DFT results

At the HSEsol level, Cs15NaPd8I16Cl32 [Cm] shows a net moment per formula unit of 0.00 μB.